First-principles data

Within r²SCAN, O6RuTaV (P42nm, no. 102) (remark: doubtful) is found to have a unit cell volume (18 atoms) of 193.1 Å³.
Within SG4, Bi3SbSi2Zn2 (P1, no. 1) is found to have a unit cell volume of 233.4 Å³ and a number of formula units Z of 1.
Within r²SCAN, LaPtGeSi (Cmcm) is found to have a cell volume of 325.7 Å³, a number of atoms in the cell of 16 and a volume per atom of 20.36 Å³.
Within r²SCAN, FeO6Sr2Zr (Fm-3m, no. 225) is found to have a unit cell volume (40 atoms) of 505.8 Å³.
Within r²SCAN, Ag3In2Sn (Cmcm, no. 63) is found to have a unit cell volume of 526.6 Å³ and a number of formula units Z of 4.
Within PBEsol, Ta2NbSi6 (C222) is found to have a volume of the unit cell (Z = 2) of 258.1 Å³.
Within optB86b-vdW, thallium bismuth sulfide (R-3m, no. 166) is found to have a cell volume V (hexagonal axes) of 323.5 Å³, a number of atoms in the cell of 12 and a volume per atom of 26.96 Å³.
Within r²SCAN, CoFe6Mn3Ni5 (Cm, no. 8) (remark: doubtful) is found to have a unit cell volume of 355.4 Å³, a number of formula units Z of 2 and a volume per atom of 11.85 Å³.
Within LDA, MgSSnTe (Pmn21, no. 31) is found to have a unit-cell volume of 204.9 Å³ and a number of atoms in the cell of 8.
Within PBE, MgSi8Ti11 (P4/m, no. 83) is found to have a cell volume V (20 atoms) of 308.8 Å³ and a volume per atom of 15.44 Å³.
Within HISS, C2NTi3 (I4/mmm, no. 139) is found to have a conventional cell volume of 115.6 Å³, a number of formula units Z of 2 and a volume per atom of 9.634 Å³.
Cs3F9Mg2Mn (P63/mmc, no. 194) was studied in PBE+U, where its volume of the conventional unit cell (Z = 2) equals 496.5 Å³ and its volume per atom equals 16.55 Å³.